Formula  Symmetry  Method  Absolute ratio of negative- to positive-Grüneisen mode contributions to thermal expansion at 300 K, calculated with r²SCAN [%]  Orientationally averaged coefficient of linear thermal expansion αL at 300 K from fully quasiharmonic r²SCAN calculations [×10⁻⁶ K⁻¹]
Al2FePa  #63  DFT-r2SCAN  0.00  9.5
NiTiSb  #216  DFT-r2SCAN  0.00  11.3